compound	space group	theory	result
Cs2CdGeS4	Fddd, #70	r²SCAN+rVV10	cesium electric field gradient (V_zz) 9.98 ×10²¹ V/m²; EFG asymmetry (Cs) 0.40; unsigned quadrupole coupling constant (QCC) of Cs 0.828 MHz; highest Cs NQR frequency 0.175 MHz; cadmium electric field gradient (V_zz) -5.82 ×10²¹ V/m²; EFG asymmetry (Cd) 0.22
YMgCrS4	Imma, #74	r²SCAN	yttrium electric field gradient (V_zz) 3.95 ×10²¹ V/m²; EFG asymmetry (Y) 0.36; magnesium electric field gradient (V_zz) 0.171 ×10²¹ V/m²; EFG asymmetry (Mg) 0.20; unsigned quadrupole coupling constant (QCC) of Mg 0.825 MHz; highest Mg NQR frequency 0.245 MHz